| crystal | space group | method | calculated electronic band gap [eV] |
|---|---|---|---|
| Ta3Nb2W4 | C2/m | r2SCAN meta-GGA | 0.0 |